crystal; symmetry; theory; result
Ta2TiSiC4; P3m1; HSE06; "cell volume V (Z = 1) 102.3 Å³; volume per atom 12.79 Å³"
Hf6N5; C2/m; r²SCAN; "volume of the unit cell 277.4 Å³; number of formula units Z 2; volume per atom 12.61 Å³"
LiRh4Au2Cd; Pmmm; PET-OMat-S (machine-learned potential); volume of the unit cell (8 atoms) 125.6 Å³
B1-molybdenum mononitride; Fm-3m; PBEsol; unit cell volume (Z = 4) 79.21 Å³